Computed values

Within r²SCANh, LuAg16Ga7Al8S32 (I-4) is found to have a magnetic moment of 0.00 μB per formula unit.

Within r²SCAN+rVV10, Sc4In2O9 (P-3c1) is found to have a magnetic moment of 0.00 μB per formula unit.

Ba2GaV2O9 (P21/m) was studied in r²SCAN+U, where its magnetic moment equals 0.00 μB per formula unit.

Within r²SCAN+rVV10, BaSiO3 (P4mm) is found to have a magnetic moment of 0.00 μB per formula unit.